Task: estimate the HSE06 with spin–orbit coupling result for free carriers (electrons) in α-Bi2Te3.
Answer: maximum PF/τ at 600 K with a Seebeck coefficient of at least 100 μV/K in magnitude 10 ×10¹⁰ W/(m K² s) and maximum PF/τ at 900 K with a Seebeck coefficient of at least 100 μV/K in magnitude 13 ×10¹⁰ W/(m K² s)

Q: What does HSE06 with spin–orbit coupling give for free carriers (electrons) in Ba2S5ZnZr [Cmc21]?
A: The (S²σ/τ)_max at T = 300 K is 6.8 ×10¹⁰ W/(m K² s), the (S²σ/τ)_max at T = 600 K is 14 ×10¹⁰ W/(m K² s) and the (S²σ/τ)_max at T = 900 K is 21 ×10¹⁰ W/(m K² s).

Q: What does r2SCAN with spin–orbit coupling give for electrons in Ba4CaF10 [I4/m]?
A: The (S²σ/τ)_max at T = 300 K is 4.1 ×10¹⁰ W/(m K² s), the (S²σ/τ)_max at T = 600 K is 11 ×10¹⁰ W/(m K² s) and the (S²σ/τ)_max at T = 900 K is 18 ×10¹⁰ W/(m K² s).

Q: What does HSE06 with spin–orbit coupling give for valence-band holes in NbO7Y3 [C2221]?
A: The (S²σ/τ)_max at T = 300 K is 6.2 ×10¹⁰ W/(m K² s), the (S²σ/τ)_max at T = 600 K is 17 ×10¹⁰ W/(m K² s) and the (S²σ/τ)_max at T = 900 K is 22 ×10¹⁰ W/(m K² s).

Q: What does HSE06 with spin–orbit coupling give for free carriers (electrons) in AlBaGaO4 [C2]?
A: The (S²σ/τ)_max at T = 300 K is 2.7 ×10¹⁰ W/(m K² s), the (S²σ/τ)_max at T = 600 K is 7.4 ×10¹⁰ W/(m K² s) and the (S²σ/τ)_max at T = 900 K is 13 ×10¹⁰ W/(m K² s).

Task: estimate the r2SCAN with spin–orbit coupling result for holes in SrWO4 [P4/nbm].
Answer: (S²σ/τ)_max at T = 300 K 31 ×10¹⁰ W/(m K² s), (S²σ/τ)_max at T = 600 K 43 ×10¹⁰ W/(m K² s) and (S²σ/τ)_max at T = 900 K 45 ×10¹⁰ W/(m K² s)

Task: estimate the r2SCAN with spin–orbit coupling result for free carriers (electrons) in Ag2BaSeSiTe3 [P1] (remark: The undoped crystal's own electrons and holes change the coefficient by 10 μV/K or more up to 10¹⁸ per cm³ at 300 K, up to 10¹⁹ at 600 K and up to 10¹⁹ at 900 K, and the second set's often at heavier doping and lower temperature too. Those values, of which some even have their sign reversed, hang on the gap, and on giving electrons and holes the same relaxation time. r2SCAN usually makes a gap too narrow. HSE06 gives these bands a gap of 0.55 eV).
Answer: maximum PF/τ at 300 K with a Seebeck coefficient of at least 100 μV/K in magnitude 2.8 ×10¹⁰ W/(m K² s), maximum PF/τ at 600 K with a Seebeck coefficient of at least 100 μV/K in magnitude 7.4 ×10¹⁰ W/(m K² s) and maximum PF/τ at 900 K with a Seebeck coefficient of at least 100 μV/K in magnitude 17 ×10¹⁰ W/(m K² s)

Task: estimate the r2SCAN with spin–orbit coupling result for free carriers (electrons) in P4Sr3Zn2 [C2/m] (remark: The undoped crystal's own electrons and holes change the coefficient by 10 μV/K or more up to 10²⁰ per cm³ at 300 K, up to 10²⁰ at 600 K and up to 10²⁰ at 900 K, and the second set's often at heavier doping and lower temperature too. Those values hang on the overlap, and on giving electrons and holes the same relaxation time. r2SCAN can close a real gap. HSE06 gives these bands a gap of 0.26 eV).
Answer: (S²σ/τ)_max at T = 300 K 3.8 ×10¹⁰ W/(m K² s), (S²σ/τ)_max at T = 600 K 8.1 ×10¹⁰ W/(m K² s) and (S²σ/τ)_max at T = 900 K 12 ×10¹⁰ W/(m K² s)